formula  symmetry  case  theory  Seebeck coefficient (1e+18 cm⁻³ doping, 600 K) [uV/K]  Seebeck coefficient (1e+19 cm⁻³ doping, 600 K) [uV/K]  Seebeck coefficient (1e+20 cm⁻³ doping, 600 K) [uV/K]  Seebeck coefficient (1e+21 cm⁻³ doping, 600 K) [uV/K]
CaZn2N2  P-3m1  holes  HSE06+SOC  633  435  246  108